Computed values

Crystal	Symmetry	Functional	Result
orthorhombic Zn₄HfN₄	Pnnm, orthorhombic	r²SCAN	volume of the unit cell 210.6 Å³; number of formula units Z 2
trigonal HfZrS₄	P3̄m1, trigonal	PET-MAD-S 1.6+D3(BJ) (machine-learned potential)	cell volume V 270.4 Å³; number of atoms in the cell 12; volume per atom 22.53 Å³